{"formula": "CaSc2Se4", "sg": "P2/m", "case": "at 300 K", "xc": "r2SCAN+rVV10", "frequency below which heat is carried in 100 nm grains (50%) [cm-1]": 83, "frequency below which heat is carried in 100 nm grains (90%) [cm-1]": 176}
{"formula": "Li2CoSiO4", "sg": "Pna21", "case": "at 300 K", "xc": "r2SCAN+U", "frequency below which heat is carried in 100 nm grains (50%) [cm-1]": 87, "frequency below which heat is carried in 100 nm grains (90%) [cm-1]": 174}
{"formula": "CsAs3O8", "sg": "C2/c", "case": "at 300 K", "xc": "r²SCAN", "frequency below which heat is carried in 100 nm grains (50%) [cm-1]": 99, "frequency below which heat is carried in 100 nm grains (90%) [cm-1]": 354}
{"formula": "Rb2ScSi4O10F", "sg": "I4/m", "case": "at 600 K", "xc": "r²SCAN", "frequency below which heat is carried in 100 nm grains (50%) [cm-1]": 141, "frequency below which heat is carried in 100 nm grains (90%) [cm-1]": 473}